Calculated properties

According to PET-OMAD-S (machine-learned potential), BiSrNa (P-62m) has a shear modulus (Hill average) of 18.92 GPa, a Young's modulus (Hill average) of 45.78 GPa, an elastic constant C11 of 46.41 GPa, an elastic constant C12 of 13.55 GPa, an elastic constant C13 of 16.13 GPa and an elastic constant C33 of 53.28 GPa.

According to PBEsol, AuCoTe2 (P63/mmc) has a shear modulus (Hill average) of 20.40 GPa, a Young's modulus (Hill average) of 56.11 GPa, an elastic constant C11 of 86.30 GPa, an elastic constant C12 of 42.46 GPa, an elastic constant C13 of 63.40 GPa and an elastic constant C33 of 261.7 GPa.

At the SevenNet-l3i5 (machine-learned potential) level, AgKTe (P-62m) shows a shear modulus (Hill average) of 9.74 GPa, a Young's modulus (Hill average) of 26.36 GPa, an elastic constant C11 of 45.38 GPa, an elastic constant C12 of 22.47 GPa, an elastic constant C13 of 21.78 GPa and an elastic constant C33 of 46.19 GPa.

At the EAM (force field) level, Cu3Ag2 (R-3m) shows a shear modulus (Hill average) of 32.43 GPa, a Young's modulus (Hill average) of 88.73 GPa, an elastic constant C11 of 186.0 GPa, an elastic constant C12 of 106.3 GPa, an elastic constant C13 of 76.15 GPa and an elastic constant C33 of 139.6 GPa.

According to MACE-MPA-0+D3(BJ) (machine-learned potential), SnPb3O6 (R-3) has a shear modulus (Hill average) of 46.43 GPa, a Young's modulus (Hill average) of 122.0 GPa, an elastic constant C11 of 194.7 GPa, an elastic constant C12 of 98.37 GPa, an elastic constant C13 of 60.62 GPa and an elastic constant C33 of 166.7 GPa.

At the PET-OMAD-S (machine-learned potential) level, AuLi5O2Te (P4/mmm) shows a shear modulus (Hill average) of 17.03 GPa, a Young's modulus (Hill average) of 45.59 GPa, an elastic constant C11 of 73.17 GPa, an elastic constant C12 of 24.54 GPa, an elastic constant C13 of 38.74 GPa and an elastic constant C33 of 76.69 GPa.

According to SevenNet-0 (machine-learned potential), Mg3LuTi2N3O3 (C2/m) has a shear modulus (Hill average) of 96.32 GPa, a Young's modulus (Hill average) of 249.0 GPa, a Poisson's ratio (Hill average) of 0.292, a longitudinal speed of sound in a polycrystal of 7.576 km/s, a transverse speed of sound in a polycrystal of 4.103 km/s and an elastic Debye temperature of 622.8 K.

According to PBEsol, CaZrSiGeO7 (P1) has a shear modulus (Hill average) of 57.48 GPa, a Young's modulus (Hill average) of 151.1 GPa, a highest zone-centre vibration of the computed cell of 923.4 cm⁻¹, a Poisson's ratio (Hill average) of 0.315, a longitudinal speed of sound in a polycrystal of 7.273 km/s and a transverse speed of sound in a polycrystal of 3.782 km/s.

At the PET-OMat-S+D3(BJ) (machine-learned potential) level, ZnMg2I6 (C2/m) shows a shear modulus (Hill average) of 9.94 GPa, a Young's modulus (Hill average) of 25.23 GPa and a Poisson's ratio (Hill average) of 0.269.

According to PET-MAD-S 1.6 (machine-learned potential), IrNaS2 (P-3m1) has a shear modulus (Hill average) of 44.58 GPa, a Young's modulus (Hill average) of 111.8 GPa, an elastic constant C11 of 161.1 GPa, an elastic constant C12 of 52.66 GPa, an elastic constant C13 of 41.34 GPa and an elastic constant C33 of 107.1 GPa.

At the MACE-MPA-0 (machine-learned potential) level, Al3Co5FeSi3 (Imm2) shows a shear modulus (Hill average) of 116.4 GPa, a Young's modulus (Hill average) of 300.9 GPa, a highest zone-centre vibration of the computed cell of 390.8 cm⁻¹, an energy of mixing from Co2AlSi and Fe2AlSi in the Fm-3m structure of -18.35 meV/atom, a Poisson's ratio (Hill average) of 0.293 and a longitudinal speed of sound in a polycrystal of 7.756 km/s.

At the r2SCAN level, Ba2AlTaO6 (Fm-3m) shows a shear modulus (Hill average) of 105.4 GPa, a Young's modulus (Hill average) of 264.1 GPa, a Poisson's ratio (Hill average) of 0.253, a longitudinal speed of sound in a polycrystal of 6.484 km/s and a transverse speed of sound in a polycrystal of 3.728 km/s.

At the MACE-MPA-0 (machine-learned potential) level, AlPt2Co3 (P4/mmm) shows a shear modulus (Hill average) of 92.91 GPa, a Young's modulus (Hill average) of 241.6 GPa, an elastic constant C11 of 358.6 GPa, an elastic constant C12 of 95.14 GPa, an elastic constant C13 of 170.4 GPa and an elastic constant C33 of 233.2 GPa.

At the EAM (force field) level, FePtNi3 (Cmcm) shows a shear modulus (Hill average) of 59.36 GPa, a Young's modulus (Hill average) of 160.4 GPa, a Poisson's ratio (Hill average) of 0.351, a longitudinal speed of sound in a polycrystal of 4.580 km/s, a transverse speed of sound in a polycrystal of 2.196 km/s and an elastic Debye temperature of 325.5 K.

According to PET-MAD-S 1.6 (machine-learned potential), Li2MgZrSeS3 (Pm) has a shear modulus (Hill average) of 34.24 GPa, a Young's modulus (Hill average) of 84.29 GPa, a Poisson's ratio (Hill average) of 0.231, a longitudinal speed of sound in a polycrystal of 5.362 km/s, a transverse speed of sound in a polycrystal of 3.171 km/s and an elastic Debye temperature of 394.9 K.

At the PET-OMat-S (machine-learned potential) level, ZrIr (P4/mmm) shows a shear modulus (Hill average) of 28.06 GPa, a Young's modulus (Hill average) of 80.06 GPa, an elastic constant C11 of 188.7 GPa, an elastic constant C12 of 176.1 GPa, an elastic constant C13 of 165.8 GPa and an elastic constant C33 of 256.4 GPa.

At the PET-OMat-S (machine-learned potential) level, CoAu2CuSn2 (C2/m) shows a shear modulus (Hill average) of 30.54 GPa, a Young's modulus (Hill average) of 82.83 GPa, a Poisson's ratio (Hill average) of 0.356, a longitudinal speed of sound in a polycrystal of 3.449 km/s, a transverse speed of sound in a polycrystal of 1.631 km/s and an elastic Debye temperature of 207.8 K.

At the PBEsol level, RhNaKRbH6 (P3m1) shows a shear modulus (Hill average) of 9.11 GPa, a Young's modulus (Hill average) of 22.33 GPa, a highest zone-centre vibration of the computed cell of 1840 cm⁻¹, an energy of mixing from K2NaRhH6 and Rb2NaRhH6 in the P-3m1 structure of 1.383 meV/atom, a Poisson's ratio (Hill average) of 0.225 and a longitudinal speed of sound in a polycrystal of 3.195 km/s.

At the PBEsol level, SnZn2SiAs4 (I-42m) shows a shear modulus (Hill average) of 36.72 GPa, a Young's modulus (Hill average) of 93.38 GPa, an elastic constant C11 of 101.4 GPa, an elastic constant C12 of 51.15 GPa, an elastic constant C13 of 51.70 GPa and an elastic constant C33 of 101.1 GPa.

According to MACE-MPA-0 (machine-learned potential), Al2Ir2LaB (P4/mmm) has a shear modulus (Hill average) of 64.58 GPa, a Young's modulus (Hill average) of 166.5 GPa, an elastic constant C11 of 300.1 GPa, an elastic constant C12 of 84.68 GPa, an elastic constant C13 of 72.69 GPa and an elastic constant C33 of 170.2 GPa.

According to SevenNet-0+D3(BJ) (machine-learned potential), CaRbCO3F (P-6m2) has a shear modulus (Hill average) of 23.95 GPa, a Young's modulus (Hill average) of 62.36 GPa, an elastic constant C11 of 88.24 GPa, an elastic constant C12 of 33.54 GPa, an elastic constant C13 of 32.64 GPa and an elastic constant C33 of 99.19 GPa.

At the PET-OMAD-S (machine-learned potential) level, Zn2PAs3 (Cmc21) shows a shear modulus (Hill average) of 31.25 GPa, a Young's modulus (Hill average) of 81.15 GPa, a Poisson's ratio (Hill average) of 0.298, a longitudinal speed of sound in a polycrystal of 4.662 km/s, a transverse speed of sound in a polycrystal of 2.500 km/s and an elastic Debye temperature of 299.4 K.

At the MACE-MPA-0 (machine-learned potential) level, Al2CoFe5V4 (I4/mmm) shows a shear modulus (Hill average) of 75.23 GPa, a Young's modulus (Hill average) of 195.5 GPa, a highest zone-centre vibration of the computed cell of 348.5 cm⁻¹, a Poisson's ratio (Hill average) of 0.299, a longitudinal speed of sound in a polycrystal of 6.160 km/s and a transverse speed of sound in a polycrystal of 3.297 km/s.

At the PET-OMAD-S (machine-learned potential) level, NbCu3S4 (I-42m) shows a shear modulus (Hill average) of 16.60 GPa, a Young's modulus (Hill average) of 46.98 GPa, an elastic constant C11 of 106.9 GPa, an elastic constant C12 of 86.32 GPa, an elastic constant C13 of 83.45 GPa and an elastic constant C33 of 107.0 GPa.

According to MACE-MPA-0 (machine-learned potential), Cd4Se3O (Cm) has a shear modulus (Hill average) of 12.01 GPa, a Young's modulus (Hill average) of 33.17 GPa, a highest zone-centre vibration of the computed cell of 356.4 cm⁻¹, an energy of mixing from CdSe and CdO in the P63mc structure of 73.52 meV/atom, a Poisson's ratio (Hill average) of 0.382 and a longitudinal speed of sound in a polycrystal of 3.349 km/s.

According to MACE-MPA-0 (machine-learned potential), SnCd4O5 (I4/mmm) has a shear modulus (Hill average) of 33.26 GPa, a Young's modulus (Hill average) of 90.43 GPa, an elastic constant C11 of 158.5 GPa, an elastic constant C12 of 95.31 GPa, an elastic constant C13 of 81.14 GPa and an elastic constant C33 of 139.2 GPa.

At the PET-OMAD-S (machine-learned potential) level, In4Rh3 (Cmmm) shows a shear modulus (Hill average) of 52.07 GPa, a Young's modulus (Hill average) of 138.1 GPa, a Poisson's ratio (Hill average) of 0.327, a longitudinal speed of sound in a polycrystal of 4.483 km/s, a transverse speed of sound in a polycrystal of 2.275 km/s and an elastic Debye temperature of 289.1 K.

At the MACE-MPA-0 (machine-learned potential) level, InB3AsBi3 (Amm2) shows a shear modulus (Hill average) of 21.64 GPa, a Young's modulus (Hill average) of 57.40 GPa, a Poisson's ratio (Hill average) of 0.326, a longitudinal speed of sound in a polycrystal of 3.292 km/s, a transverse speed of sound in a polycrystal of 1.672 km/s and an elastic Debye temperature of 196.8 K.

According to r2SCAN, AgMgP (P4/nmm) has a shear modulus (Hill average) of 37.19 GPa, a Young's modulus (Hill average) of 97.43 GPa, an elastic constant C11 of 143.3 GPa, an elastic constant C12 of 41.42 GPa, an elastic constant C13 of 66.47 GPa and an elastic constant C33 of 134.5 GPa.

At the BEEF-vdW level, Al2B2P3As (P3m1) shows a shear modulus (Hill average) of 61.33 GPa, a Young's modulus (Hill average) of 151.8 GPa, an elastic constant C11 of 174.1 GPa, an elastic constant C12 of 47.15 GPa and an elastic constant C13 of 39.73 GPa.

According to PET-OMat-S (machine-learned potential), Ru3Co2NiAl2 (P4/mmm) has a shear modulus (Hill average) of 79.91 GPa, a Young's modulus (Hill average) of 211.2 GPa, an elastic constant C11 of 296.0 GPa, an elastic constant C12 of 103.0 GPa, an elastic constant C13 of 187.3 GPa and an elastic constant C33 of 235.4 GPa.

At the PBEsol level, V2Cs2TeSSe4 (P1) shows a shear modulus (Hill average) of 8.26 GPa, a Young's modulus (Hill average) of 21.03 GPa, a highest zone-centre vibration of the computed cell of 439.3 cm⁻¹, an energy of mixing from CsVSSe2 and CsVTeSe2 in the P-1 structure of 9.998 meV/atom, a Poisson's ratio (Hill average) of 0.272 and a longitudinal speed of sound in a polycrystal of 2.385 km/s.